Crystal; Symmetry; Functional; Result
FeB3O6; P-1, #2; r2SCAN+U; average volume per atom 10.6 Å^3/atom
Sn2Na; P4/nmm, #129; DFT (r2SCAN); "density ρ 4.63 g/cm3; cohesive energy (E_coh) 2.65 eV per atom; electronic density of states at the Fermi level N(EF) 0.245 per eV per atom"
CoLiF4; Cmmm, #65; DFT (r2SCAN); "density ρ 3.75 g/cm3; energy relative to the most stable decomposition products -22 meV per atom; cohesive energy (E_coh) 4.17 eV per atom"
NbAlCN; P3m1, #156; DFT (r2SCAN); "density of electronic states g(E) within roughly 0.2 eV on either side of the Fermi level 0.605 states/eV per atom; mean carrier speed at the Fermi energy 2.285 10⁵ m/s; unscreened plasma energy averaged over polarisation directions 3.070 eV; Drude ħω_p (ab-plane component) 3.315 eV; intraband plasma energy for polarisation parallel to the c axis 2.512 eV; direction-averaged resistivity scaling figure of merit (ρ0λ) 13.21 10⁻¹⁶ Ω m²"